DFT results

rVV10 gives MnSnTaS6 in P3m1 a cell volume (9 atoms) of 185.6 Å³ and a volume per atom of 20.62 Å³.
HISS predicts that Pb2Cd2S3Te in Pm, monoclinic has a cell volume of 240.4 Å³ and a number of formula units Z of 1.
r²SCAN+rVV10 gives HfZrSnO5 in P2_1/c, monoclinic a cell volume (32 atoms) of 436.2 Å³.
r²SCAN predicts that Ca4CuGa3 in Pmm2 has a cell volume of 204.9 Å³ and a number of formula units Z of 1.
r²SCAN predicts that ScMgNiGa in F-43m, cubic has a cell volume (16 atoms) of 259.2 Å³.
DFT-LDA gives InTi2C in R3m a cell volume (hexagonal axes, Z = 3) of 172.3 Å³ and a volume per atom of 14.36 Å³.
PET-OMAD-S (machine-learned potential) predicts that MgCdTe2 in P3m1, trigonal has a cell volume (4 atoms) of 135.2 Å³ and a volume per atom of 33.80 Å³.
r²SCAN+rVV10 gives C6H4CuNO2 in Fdd2, orthorhombic a cell volume (224 atoms) of 2321 Å³.
r²SCAN predicts that KLiSe in Pnma, orthorhombic has a cell volume (Z = 4) of 288.9 Å³.
GGA-PBEsol predicts that Ge3Si3N8 in P31c has a cell volume of 318.8 Å³ and a number of formula units Z of 2.
GGA-PBEsol predicts that SnTaNbS4O2 in Cm has a cell volume of 347.9 Å³, a number of atoms in the cell of 18 and a volume per atom of 19.33 Å³.
PET-MAD-S 1.6 (machine-learned potential) gives NaAg3I4 in P-43m a cell volume of 298.8 Å³ and a number of atoms in the cell of 8.
r²SCAN gives Ce3Ru7Si6 in Cmmm, orthorhombic a cell volume of 546.6 Å³ and a number of atoms in the cell of 32.
PET-MAD-S 1.6 (machine-learned potential) gives HfZr2S6 in Immm, orthorhombic (remark: doubtful: it relaxed to a cell whose proportions differ from the given one's by over 8%) a cell volume of 361.8 Å³ and a number of atoms in the cell of 18.
r²SCAN gives AlBNAs in R3m, rhombohedral a cell volume (hexagonal axes) of 148.7 Å³ and a number of formula units Z of 3.
MACE-MPA-0 (machine-learned potential) gives Ni in Fm-3m a cell volume (4 atoms) of 43.66 Å³ and a volume per atom of 10.92 Å³.